compound & space group & case & theory & remark & result \\
\hline
tetragonal tristrontium aluminate (Sr3Al2O6) & I4/mmm, no. 139 & +2.4% equibiaxial strain in (100), other strain components zero & DFT (r2SCAN) & - & mh* (harmonic average over directions) 1.114 m_0; strain energy 11.95 meV atom⁻¹; average in-plane stress (tensile positive) 6.092 GPa \\
monoclinic In3YS6 & P21/m, no. 11 & substitutional tin impurity at the indium site, 2e site (0.98, 0.25, 0.7) & DD-RSH-CAM & further charges may be stable & trap level Et − Ev (+/-) 1.82 eV; trap depth Ec − Et (+/-) 0.34 eV \\
tetragonal BiCa2As2 & P4/mbm, no. 127 & - & r²SCAN+rVV10 & - & unscreened Drude plasma frequency ħω_p 3.16 eV; smallest principal Drude plasma energy ħω_p 2.02 eV; first (lowest) plasmon energy 1.66 eV; above-plasmon transparency window width 0.00 eV; Q_LSP (−ε′/ε″) at 633 nm 0.23; percentage of solar radiation absorbed by an opaque slab 43 % \\
MnV2O5 & Cmcm & - & r²SCAN with the gap of HSE06, with independent particles & - & Im(ñ) of the film at 248 nm 0.70; film n at 248 nm 2.31 \\
orthorhombic VY3B7 & Cmcm, no. 63 & - & DFT (r2SCAN) & - & bulk modulus B 166 GPa \\
Rb3Ca2PuO6 & C2/m & - & DFT (r2SCAN) & - & absolute local spin moment on Pu including SOC 2.59 Bohr magnetons \\
Ba2YCr3O8 & P4/mmm & - & hybrid DFT (HSE06) & - & computed band gap Eg 0.0 eV \\
amorphous Ge25In16Sb11Se48 & - & - & r²SCAN with HSE06's shift & a learned potential made the glass & refractive index (1550 nm) 3.962 \\
orthorhombic InHg10Ba3 & Immm, no. 71 & - & DFT (r2SCAN) & - & N(EF) with SOC 0.46 per eV per atom \\
monoclinic Mn2TlO4 & C2/c, no. 15 & - & r²SCAN+U & - & average Bader volume per Tl atom 19.5 Å3; average Bader volume per Mn atom 8.8 Å3; average Bader volume per O atom 13.0 Å3 \\
tetragonal CuPbF4 & I4/mcm, no. 140 & - & r²SCAN+U & - & formation energy -2.2 eV per atom \\
FePd5Pt6 & Cmmm & - & DFT (r2SCAN) & - & (ρλ)_max (worst transport axis) 9.77 ×10⁻¹⁶ Ω m²; transport spin polarization Pt 24 % \\
CaNiF6 & R-3 & - & hybrid DFT (HSE06) & - & volume 14 Å3/atom \\
orthorhombic nickel selenate (NiSeO4) & Cmcm, no. 63 & - & r²SCAN+U & - & magnetic moment per atom 0.0 Bohr magnetons per atom \\
Pd2PtAl3 & P4/mmm & - & DFT (r2SCAN) & - & formation energy -0.9 eV per atom \\
Cu2ZnGeSe2S2 & Pmn21 & - & DFT (r2SCAN) & - & highest infrared-active longitudinal optical mode frequency 374 cm-1 \\